First-principles data

crystal	symmetry	method	remark	strongest infrared line [cm⁻¹]
orthorhombic lanthanum indium oxide	No. 62	DFT-r2SCAN	with a line 94% as strong at 252 cm⁻¹	341